Simulation summary

DFT (r2SCAN) gives BiGaRuO6 [P42nm] an energy above hull of 42 meV/atom, a cohesive energy of 4.50 eV/atom, a density of 7.61 g/cm³ and a formation energy with spin-orbit coupling of -1.282 eV/atom. OFR2 gives UCuP₂ [No. 139] a density of states within about 0.2 eV of the Fermi level of 1.019 states/eV per atom, a spin polarisation near the Fermi level of 63.70 % and a largest spin moment on one atom of 1.662 μB.